Simulation summary

DFT (r2SCAN) run on CaNi2O4 in No. 63 finished: average volume per atom = 9.8 A^3/atom
DFT (r2SCAN) run on Ca2PbSi3O9 in P-1, at 300 K finished: median mean free path of heat-carrying phonons = 22 nm, median group velocity of heat-carrying phonons = 2.3 km s⁻¹, median τ_ph (heat carriers) = 8.8 ps